First-principles data

r2SCAN gives SrCaSn (space group Pnma) a crystallographic density D_x of 3.90 g/cc, a decomposition energy (negative if stable) of -48 meV per atom and a cohesive energy (E_coh) of 3.19 eV per atom.
PET-OMAD-S (machine-learned potential) predicts that stishovite (SiO2) (space group P42/mnm) has a bulk elastic modulus of 281 GPa. Measurements on it find a bulk modulus of 300 GPa (stishovite (rutile), piston displacement).
r2SCAN gives SrSc4Au4 (space group P4/nmm) a crystallographic density D_x of 8.68 g/cc, a cohesive energy (E_coh) of 4.27 eV per atom and an electronic DOS g(E_F) of 0.78 per eV per atom.
r2SCAN gives BaAu2O2 (space group I41/amd) a crystallographic density D_x of 9.76 g/cc, a decomposition energy (negative if stable) of 73 meV per atom and a cohesive energy (E_coh) of 4.16 eV per atom.